- Sc4BiSb2Se (space group P2/m): r2SCAN bulk elastic modulus 71 GPa
- C6H6ClN3 (space group P21/c): r²SCAN+rVV10 shifted to the HSE06 gap absorption threshold for vertical transitions at α = 1 μm⁻¹ 4.06 eV, calculated onset energy in excess of the band gap E_g 0.22 eV, absorption threshold for vertical transitions at α = 10 μm⁻¹ 4.48 eV, coefficient of direct absorption for 589 nm light 0.00 per μm, maximum theoretical PV efficiency for a 0.5-micrometer-thick absorber (direct absorption only) 0.0 %
- HoMoB4 (space group Pbam), boron vacancy, site 4h at 0.21 0.81 0.5, in the growth that favours it most: r²SCAN with HSE06 band edges (remark: further charges may be stable) formation energy at the VBM for charge state +1 1.98 eV, formation energy at the VBM for charge state 0 2.25 eV
- Sn5GeSi6C4 (space group Fmm2): MACE-MPA-0 (machine-learned potential) (remark: doubtful: it relaxed to a cell whose proportions differ from the given one's by over 8%) bulk elastic modulus 89 GPa
- (2-12) NbS2F2 surface (space group P-1), 2 F (out of SF2) termination above S (out of Nb2S2), SF2, Nb2S (out of Nb2S2), S (out of SF2) and SF2, from the bulk band edges: HSE06 valence band maximum below the vacuum level 6.53 eV
- Mn2Co3Si (space group Cmmm): PBEsol intrinsic (phonon-limited) resistivity along the easy transport direction at 300 K 27.08 uOhm cm
- (100) FrNa2P surface (space group Pmmn), 7.4 Å film: r2SCAN mean nearest-neighbor separation 3.055 Å, film thickness measured between the outermost atomic centers 6.492 Å, minimum interatomic distance 2.768 Å
- Sb4Se3 (space group R-3m), electrons: r²SCAN with spin–orbit coupling (remark: The undoped crystal's own electrons and holes change the coefficient by 10 μV/K or more up to 10¹⁹ per cm³ at 300 K, up to 10²⁰ at 600 K and up to 10²⁰ at 900 K, and the second set's often at heavier doping and lower temperature too. Those values, of which some even have their sign reversed, hang on the gap, and on giving electrons and holes the same relaxation time. r2SCAN usually makes a gap too narrow. HSE06 gives these bands a gap of 0.04 eV) (S²σ/τ)_max at T = 300 K 21 ×10¹⁰ W/(m K² s), (S²σ/τ)_max at T = 600 K 50 ×10¹⁰ W/(m K² s), (S²σ/τ)_max at T = 900 K 67 ×10¹⁰ W/(m K² s)